Calculated properties

rhombohedral Li2BaMg2Ga2 in R-3m, no. 166 was studied in HSE06, where its conventional cell volume (hexagonal axes) equals 515.0 Å³ and its number of formula units Z equals 3.
antiperovskite La3AlC was studied in LAK, where its conventional cell volume (5 atoms) equals 147.2 Å³.
Within r2SCANh, tetragonal NaAlP2 in I-4m2, no. 119 is found to have a conventional cell volume (Z = 2) of 153.9 Å³ and a volume per atom of 19.24 Å³.
Within GGA-PBEsol, cubic LiGa3 in Pm-3m, no. 221 is found to have a conventional cell volume (Z = 1) of 63.62 Å³.
Within HSE06, tetragonal YRu2Sb2 in I4/mmm, no. 139 is found to have a conventional cell volume of 206.4 Å³, a number of formula units Z of 2 and a volume per atom of 20.64 Å³.
Within N12, orthorhombic Ca2Y4Au4ZnAgIn6 in Imm2, no. 44 is found to have a conventional cell volume (Z = 2) of 807.2 Å³.
Within rMS-RPBEl, TiRhAl6 in P4/mmm is found to have a conventional cell volume (8 atoms) of 121.9 Å³.
Within GGA-PBEsol, tetragonal CoCuSn4 in P4/mmm, no. 123 is found to have a conventional cell volume of 121.5 Å³ and a number of formula units Z of 1.